Simulation summary

Within r2SCAN, Cu₂Ni₃O₅ in #15 is found to have a unit cell volume (40 atoms) of 373.2 Å³ and a volume per atom of 9.330 Å³.
HgCdSSe in #156 was studied in Stillinger-Weber (force field), where its unit cell volume equals 210.9 Å³ and its number of formula units Z equals 2.
Within LDA, Ba₂MgSeO₆ in #225 is found to have a unit cell volume (40 atoms) of 487.4 Å³.
Rb₂KHoF₆ in #87 was studied in SevenNet-l3i5 (machine-learned potential), where its unit cell volume (Z = 2) equals 411.2 Å³.
Within r2SCAN, Mo₄Ga₂N in #123 is found to have a unit cell volume of 97.09 Å³ and a number of formula units Z of 1.
Rh₄GaGe₃ in #146 was studied in r2SCAN, where its unit cell volume (hexagonal axes) equals 343.2 Å³, its number of formula units Z equals 3 and its volume per atom equals 14.30 Å³.
HgGe₂Se₂Te in #8 was studied in PBEsol, where its unit cell volume (Z = 2) equals 284.8 Å³ and its volume per atom equals 23.73 Å³.
Within PET-OMat-S (machine-learned potential), MgZnSSe in #6 is found to have a unit cell volume of 187.1 Å³ and a number of atoms in the cell of 8.